Simulation summary

HSE06 gives C12H8O4 in #2 a calculated direct band gap of 3.23 eV and a calculated E_gap with SO coupling of 2.90 eV.
HSE06 gives nickel stannate in #161 a calculated direct band gap of 3.03 eV and a calculated E_gap with SO coupling of 2.93 eV.
r²SCAN+rVV10 predicts that CsCuNpS3 in #63 has a calculated direct band gap of 0.89 eV and a calculated E_gap with SO coupling of 0.80 eV.
HSE06 predicts that Cs2MgTe2 in P42/mnm has a calculated direct band gap of 1.90 eV and a calculated E_gap with SO coupling of 1.81 eV.
HSE06 predicts that Rb2ZnSnTe4 in #121 has a calculated direct band gap of 1.81 eV, a calculated E_gap with SO coupling of 1.19 eV and a calculated minimum direct band gap with spin-orbit coupling of 1.80 eV.
r²SCAN+D4 predicts that tellurium disulfide in #13 has a calculated direct band gap of 1.86 eV.
HSE06 gives C10H5Cl2NO2 in P-1 a calculated direct band gap of 3.70 eV and a calculated E_gap with SO coupling of 3.70 eV.
HSE06 predicts that CuAlGeS4 in #82 has a calculated direct band gap of 3.08 eV.